Calculated properties

Compound, Symmetry, Theory, Result
rhombohedral Ca2Ti3N5, "R-3m, No. 166", r2SCAN meta-GGA, unit cell volume (hexagonal axes) 331.5 Å³; number of atoms in the cell 30
InSCl, P21/m, vdW-DF3-opt2, cell volume V (6 atoms) 147.3 Å³
YGaO3, R-3c, GGA-PBEsol, "volume of the unit cell (hexagonal axes, Z = 6) 327.9 Å³"
cubic Pd2HgPb, "Fm-3m, No. 225", r2SCAN+rVV10, unit cell volume 295.2 Å³; number of formula units Z 4